First-principles data

## K₂LiSnCl₅ (space group No. 36)
r2SCAN+rVV10 results
E above hull: 77 meV/atom
cohesive energy Ec: 3.33 eV per atom
crystal density: 2.58 g/cm^3
energy of formation including the spin-orbit interaction: -1.830 eV per atom

## LiP₇ (space group No. 142)
DFT-r2SCAN results
E above hull: 0.0 meV/atom
cohesive energy Ec: 3.36 eV per atom
crystal density: 2.17 g/cm^3

## beta-AgIO₃
r2SCAN+rVV10 results
E above hull: 0.0 meV/atom
cohesive energy Ec: 3.00 eV per atom
crystal density: 6.42 g/cm^3
energy of formation including the spin-orbit interaction: -0.355 eV per atom
measured: AgIO3 (Pca21): formation enthalpy -42.02 kcal/mol, or -0.3644 eV/atom (298 K); AgIO3 (orthorhombic, Pca21): density 5.89 g/cm³

## K₅AuO₂Se (space group No. 123)
r2SCAN+rVV10 results
E above hull: 0.0 meV/atom
cohesive energy Ec: 3.10 eV per atom
crystal density: 3.36 g/cm^3
energy of formation including the spin-orbit interaction: -1.226 eV per atom

## Ba₂BiCoO₅ (space group No. 36)
r2SCAN+U results
E above hull: 76 meV/atom
crystal density: 6.61 g/cm^3
energy of formation including the spin-orbit interaction: -1.993 eV per atom

## TlY(AsO₄)₂ (space group No. 119)
DFT-r2SCAN results
E above hull: 14 meV/atom
cohesive energy Ec: 4.75 eV per atom
crystal density: 6.03 g/cm^3
energy of formation including the spin-orbit interaction: -1.845 eV per atom

## EuCuTeF (space group No. 129)
DFT-r2SCAN results
E above hull: 37 meV/atom
cohesive energy Ec: 4.36 eV per atom
crystal density: 7.43 g/cm^3
energy of formation including the spin-orbit interaction: -2.047 eV per atom

## MgMnGe₂O₆ (space group No. 15)
r2SCAN+U results
E above hull: 0.0 meV/atom
crystal density: 4.68 g/cm^3

## Li₂Y₂US₆ (space group No. 12)
DFT-r2SCAN results
E above hull: 31 meV/atom
cohesive energy Ec: 5.15 eV per atom
crystal density: 4.12 g/cm^3
energy of formation including the spin-orbit interaction: -2.010 eV per atom

## TlAcI (space group R-3m)
r2SCAN+rVV10 results
E above hull: 0.0 meV/atom
cohesive energy Ec: 3.66 eV per atom
crystal density: 7.80 g/cm^3
energy of formation including the spin-orbit interaction: -1.136 eV per atom

## BaTiGe₂O₇ (space group No. 5)
DFT-r2SCAN results
E above hull: 111 meV/atom
cohesive energy Ec: 5.58 eV per atom
crystal density: 4.99 g/cm^3

## RbOsCl2F6 (space group Pmmn)
r2SCAN+rVV10 results
E above hull: 84 meV/atom
cohesive energy Ec: 3.64 eV per atom
crystal density: 3.91 g/cm^3
energy of formation including the spin-orbit interaction: -1.908 eV per atom

## K₂NaIBr₆ (space group No. 2)
r2SCAN+rVV10 results
E above hull: 66 meV/atom
cohesive energy Ec: 2.46 eV per atom
crystal density: 3.61 g/cm^3
energy of formation including the spin-orbit interaction: -1.128 eV per atom

## C11H15N3O3S (space group P-1)
r2SCAN+rVV10 results
E above hull: 283 meV/atom
cohesive energy Ec: 4.58 eV per atom
crystal density: 1.54 g/cm^3

## BaS3O9 (space group P21)
DFT-r2SCAN results
E above hull: 3 meV/atom
cohesive energy Ec: 4.54 eV per atom
crystal density: 3.05 g/cm^3

## CsPa(PO₄)₂ (space group No. 147)
DFT-r2SCAN results
E above hull: 0.0 meV/atom
cohesive energy Ec: 5.93 eV per atom
crystal density: 4.12 g/cm^3
energy of formation including the spin-orbit interaction: -2.894 eV per atom

## SmTbO2Te (space group I4mm)
DFT-r2SCAN results
remark: 4f levels left out
E above hull: 2 meV/atom
crystal density: 7.83 g/cm^3
energy of formation including the spin-orbit interaction: -3.241 eV per atom

## InSnF₇ (space group No. 14)
DFT-r2SCAN results
E above hull: 0.0 meV/atom
cohesive energy Ec: 4.05 eV per atom
crystal density: 5.07 g/cm^3
energy of formation including the spin-orbit interaction: -2.733 eV per atom

## monoclinic K₃Na(SeO₄)₂
DFT-r2SCAN results
E above hull: 0.0 meV/atom
cohesive energy Ec: 3.78 eV per atom
crystal density: 3.19 g/cm^3

## BaMg₂S₃ (space group No. 71)
DFT-r2SCAN results
E above hull: 23 meV/atom
cohesive energy Ec: 4.29 eV per atom
crystal density: 3.37 g/cm^3

## KCaZnF₆ (space group No. 74)
DFT-r2SCAN results
E above hull: 43 meV/atom
cohesive energy Ec: 4.03 eV per atom
crystal density: 3.27 g/cm^3

## NaLa₂RuO₆ (space group No. 14)
DFT-r2SCAN results
E above hull: 0.0 meV/atom
cohesive energy Ec: 5.87 eV per atom
crystal density: 6.20 g/cm^3

## HgCrNpO₆ (space group No. 15)
DFT-r2SCAN results
E above hull: 76 meV/atom
cohesive energy Ec: 4.89 eV per atom
crystal density: 7.88 g/cm^3
energy of formation including the spin-orbit interaction: -2.103 eV per atom

## Ca₃W₂Si₃O₁₂ (space group No. 230)
r2SCAN+U results
E above hull: 51 meV/atom
crystal density: 5.45 g/cm^3